AgIrSi2 (Pmn2_1) by PET-OMAD-S (machine-learned potential) → cell volume (8 atoms) 120.7 Å³, volume per atom 15.09 Å³
AgAuSn (F-43m) by DFT (PBEsol) → cell volume (12 atoms) 261.2 Å³
AlCa2Si (Amm2) by DFT (PBEsol) → cell volume 201.9 Å³, number of atoms in the cell 8
Ge4SSe2Te (I-42m) by r2SCAN meta-GGA → cell volume 445.4 Å³, number of formula units Z 2
MgSSeZn (Pm) by HSEsol → cell volume 178.5 Å³, number of formula units Z 2
NaCl-type LaTe by DFT (PBEsol) → cell volume (8 atoms) 260.9 Å³
Ir3Si (P4/mbm) by r2SCAN meta-GGA → cell volume 109.5 Å³, number of atoms in the cell 8
Be2Cu3F13 (R-3) by r2SCAN meta-GGA → cell volume (hexagonal axes, 54 atoms) 635.6 Å³